DFT results

Compound; Symmetry; Theory; Result
YPd4Ga2; P42/mnm, No. 136; r²SCAN; "E_above_hull 54 meV/atom; cohesive energy per atom 4.52 eV atom⁻¹; density of states at the Fermi level 0.35 per eV per atom; bare electronic specific heat coefficient γ 5.81 mJ/(mol K²); D_calc 9.13 g/cc"
Sr2CoGaN; P4/mmm, No. 123; r²SCAN; "E_above_hull 116 meV/atom; cohesive energy per atom 3.64 eV atom⁻¹; density of states at the Fermi level 0.39 per eV per atom; bare electronic specific heat coefficient γ 4.55 mJ/(mol K²); D_calc 4.86 g/cc"
Cs3In2I5Br2; I4/mmm; r2SCAN+rVV10; "E_above_hull 53 meV/atom; cohesive energy per atom 2.75 eV atom⁻¹; density of states at the Fermi level 0.15 per eV per atom; bare electronic specific heat coefficient γ 4.3 mJ/(mol K²); D_calc 4.38 g/cc; ΔE_f with SOC -1.252 eV atom⁻¹"
Sr2RhZn2; C2/m, No. 12; r²SCAN; "E_above_hull 8 meV/atom; cohesive energy per atom 2.74 eV atom⁻¹; density of states at the Fermi level 0.44 per eV per atom; bare electronic specific heat coefficient γ 5.15 mJ/(mol K²); D_calc 5.31 g/cc"
ScPtSn; P-62m, No. 189; r²SCAN; "E_above_hull 36 meV/atom; cohesive energy per atom 5.39 eV atom⁻¹; density of states at the Fermi level 0.32 per eV per atom; bare electronic specific heat coefficient γ 2.25 mJ/(mol K²); D_calc 10.17 g/cc; ΔE_f with SOC -1.059 eV atom⁻¹"
Nb12IrAl3; Pmmm, No. 47; r²SCAN; "E_above_hull 10 meV/atom; cohesive energy per atom 6.26 eV atom⁻¹; density of states at the Fermi level 0.97 per eV per atom; bare electronic specific heat coefficient γ 36.5 mJ/(mol K²); D_calc 8.33 g/cc; ΔE_f with SOC -0.316 eV atom⁻¹"
Sc2Tl; P63/mmc, No. 194; r²SCAN; "E_above_hull 0.0 meV/atom; cohesive energy per atom 3.75 eV atom⁻¹; density of states at the Fermi level 0.42 per eV per atom; bare electronic specific heat coefficient γ 3.00 mJ/(mol K²); D_calc 7.07 g/cc; ΔE_f with SOC -0.417 eV atom⁻¹"
Ti5VIr4; Pmma; r²SCAN; "E_above_hull 94 meV/atom; cohesive energy per atom 6.43 eV atom⁻¹; density of states at the Fermi level 0.81 per eV per atom; bare electronic specific heat coefficient γ 19.1 mJ/(mol K²); D_calc 11.72 g/cc; ΔE_f with SOC -0.764 eV atom⁻¹"